Co2(SO4)2(OH)·H2O (P1) by r²SCAN+U => formation energy -1.38 eV per atom
O9 Te4 (R-3) by r²SCAN+rVV10 => formation energy -1.10 eV per atom
TaRuRhAl (P4mm) by PBEsol => formation energy -0.66 eV per atom
Ca2 Pb1 Pt1 (P4/mmm) by LDA => formation energy -0.77 eV per atom